Compound & Space group & Theory & Result \\
\hline
LaPdP & P63/mmc & DFT-r2SCAN & mean La Bader volume 20.8 Å^3; mean Pd Bader volume 20.6 Å^3; mean P Bader volume 22.0 Å^3 \\
ZnBa$_{2}$TeO$_{6}$ & #225 & DFT-r2SCAN & magnetic moment 0.00 μB/atom \\